Calculated properties

hexagonal AlAgY (space group P-6m2, no. 187) by BLYP (remark: doubtful: it includes the strain energy of another functional's geometry) → energy relative to the Imm2 structure 14.12 meV/atom